Ba₃Sc₂O₆ (I4/mmm, tetragonal)
functional: r2SCAN shifted to the HSE06 gap
refractive index extrapolated to infinite wavelength: 1.95
high-frequency relative permittivity: 3.82
optical constant n at 589 nm: 1.99
Δn (long-wavelength limit): 0.052
birefringence at a wavelength of 589 nm: 0.057
V_d: 34